Computed values

formula, space group, functional, remark, net moment m per formula unit [μB]
monoclinic HfOsPtSi, C2/m, r2SCAN, -, 0.00
AgSbTeO6, Imma, r2SCAN, -, 0.00
Sb2TeSe2, Pnma, HSE06+D3, -, 0.00
tetragonal NbAu2, I4/mmm, r2SCAN, -, 0.00
monoclinic LiCrSi2O6, C2/c, PBE+U, other calculations of this phase find no net moment, 3.0
BiHg2BeF7, Pc, HSE06, -, 0.00
hexagonal CrAl5, P-62m, PBEsol+SOC, another spin order may be lower, 1.12
ScNiSi, Pnma, r2SCAN, -, 0.00
tetragonal Mg5SeS4, I4/mmm, r2SCAN+rVV10, -, 0.00
Mn3Sn, Pmmn, r2SCAN, -, 3.1
tetragonal LuFeC2, P4/nmm, PBEsol, another spin order may be lower, 0.76
ZnSc2O4 spinel, -, HSEsol, -, 0.00
rhombohedral Co3Pd2Ni2, R3m, PBEsol, another spin order may be lower, 7.21
orthorhombic Co3Rh5, Cmmm, r2SCAN, -, 9.73
SrAlGeF, P4/nmm, r2SCAN, -, 0.00
RbCuO, Cmcm, r2SCAN+rVV10, -, 0.00
tetragonal PtCo2Al, I-4m2, r2SCAN+SOC, another spin order may be lower, 3.10
tetragonal Rh2CoGa, P4/mmm, r2SCAN, -, 3.13
monoclinic MnRhO4, P2_1, rVV10, another spin order may be lower, 2.08
TiNi2, I4/mmm, r2SCAN, -, 0.00
orthorhombic TiV2NbSe8, Cmm2, PBEsol, another spin order may be lower, 1.91
triclinic Sc2Mn5, P-1, r2SCAN, the magnetic order is undecided, 1.43
tetragonal ZrVN2, P4/mmm, r2SCAN, another spin order may be lower, 2.16
cubic LuPt2Zn, Fm-3m, r2SCAN, -, 0.00